First-principles data

According to r²SCAN+rVV10, the 121Sb Mössbauer spectrum of rhombohedral CdGaSbTe (space group R3m, rhombohedral) has a δIS (Sb, rel. to InSb) of 0.63 mm/s, an e²qQ for Sb of 4.55 mm/s, a main component Vzz of the EFG tensor at Sb of -10.4 ×10²¹ V/m² and a η of the EFG at Sb of 0.00.
According to r2SCAN meta-GGA, the 121Sb Mössbauer spectrum of Sr2InSbO6 (space group P21/c) has a δIS (Sb, rel. to InSb) of 8.31 mm/s, an e²qQ for Sb of -0.32 mm/s, a main component Vzz of the EFG tensor at Sb of 0.73 ×10²¹ V/m² and a η of the EFG at Sb of 0.31.
According to r²SCAN+rVV10, the 121Sb Mössbauer spectrum of IrSbXeF12 (space group Cc) has a δIS (Sb, rel. to InSb) of 9.59 mm/s, an e²qQ for Sb of -5.98 mm/s, a main component Vzz of the EFG tensor at Sb of 13.6 ×10²¹ V/m² and a η of the EFG at Sb of 0.08.
According to r²SCAN+rVV10, the 121Sb Mössbauer spectrum of monoclinic CdSb2F8 (space group C2/m, monoclinic) has a δIS (Sb, rel. to InSb) of -7.02 mm/s, an e²qQ for Sb of 14.14 mm/s, a main component Vzz of the EFG tensor at Sb of -32.3 ×10²¹ V/m² and a η of the EFG at Sb of 0.18.
At the r2SCAN meta-GGA level, the 121Sb Mössbauer spectrum of Na2Sb(SO4)F3 (space group Cmce) shows a δIS (Sb, rel. to InSb) of -6.38 mm/s, an e²qQ for Sb of 14.00 mm/s, a main component Vzz of the EFG tensor at Sb of -31.9 ×10²¹ V/m² and a η of the EFG at Sb of 0.29.
At the r2SCAN meta-GGA level, the 121Sb Mössbauer spectrum of SrCaBiSbO6 (space group P222) shows a δIS (Sb, rel. to InSb) of 7.79 mm/s, an e²qQ for Sb of -0.36 mm/s, a main component Vzz of the EFG tensor at Sb of 0.83 ×10²¹ V/m² and a η of the EFG at Sb of 0.64.
According to r2SCAN meta-GGA, the 121Sb Mössbauer spectrum of monoclinic Au2ZnSb (space group C2/m, monoclinic) has a δIS (Sb, rel. to InSb) of -2.65 mm/s, an e²qQ for Sb of 4.02 mm/s, a main component Vzz of the EFG tensor at Sb of -9.18 ×10²¹ V/m² and a η of the EFG at Sb of 0.47.
According to r2SCAN meta-GGA, the 121Sb Mössbauer spectrum of tetragonal Ti2Sb (space group P4/nmm, tetragonal) has a δIS (Sb, rel. to InSb) of 2.38 mm/s, an e²qQ for Sb of 1.54 mm/s, a main component Vzz of the EFG tensor at Sb of -3.50 ×10²¹ V/m² and a η of the EFG at Sb of 0.00.
According to r2SCAN meta-GGA, the 121Sb Mössbauer spectrum of orthorhombic Y2Rh2Sb (space group Immm, orthorhombic) has a δIS (Sb, rel. to InSb) of 2.31 mm/s, an e²qQ for Sb of -3.95 mm/s, a main component Vzz of the EFG tensor at Sb of 9.02 ×10²¹ V/m² and a η of the EFG at Sb of 0.10.
According to r²SCAN+rVV10, the 121Sb Mössbauer spectrum of monoclinic Tl3CeSb2Se6 (space group C2/m, monoclinic) has a δIS (Sb, rel. to InSb) of -7.86 mm/s, an e²qQ for Sb of 0.91 mm/s, a main component Vzz of the EFG tensor at Sb of -2.07 ×10²¹ V/m² and a η of the EFG at Sb of 0.26.
According to r2SCAN meta-GGA, the 121Sb Mössbauer spectrum of Sc4IrSb (space group P21/m) has a δIS (Sb, rel. to InSb) of 1.74 mm/s, an e²qQ for Sb of -6.44 mm/s, a main component Vzz of the EFG tensor at Sb of 14.7 ×10²¹ V/m² and a η of the EFG at Sb of 0.21.
At the r2SCAN meta-GGA level, the 121Sb Mössbauer spectrum of Li3SbSe3 (space group R3c) shows a δIS (Sb, rel. to InSb) of -3.89 mm/s, an e²qQ for Sb of 10.05 mm/s, a main component Vzz of the EFG tensor at Sb of -22.9 ×10²¹ V/m² and a η of the EFG at Sb of 0.00.